Computed values

Calculations on KTl$_{2}$NbSe$_{4}$ (space group I$\bar{4}$2m) with DFT-PBEsol yield a unit cell volume (Z = 2) of 481.1 Å³. With DFT-PBE, we obtain for Mo$_{6}$AlGe (space group Pm$\bar{3}$) a cell volume V of 122.1 Å³, a number of atoms in the cell of 8 and a volume per atom of 15.26 Å³. With DFT (r2SCAN), we obtain for Sr$_{3}$Ag$_{2}$Zn$_{9}$ (space group Immm) a cell volume of 565.6 Å³, a number of formula units Z of 2 and a volume per atom of 20.20 Å³. With DFT (LDA), we obtain for Hf2VPt (space group P4/mmm) a conventional cell volume of 67.28 Å³, a number of atoms in the cell of 4 and a volume per atom of 16.82 Å³.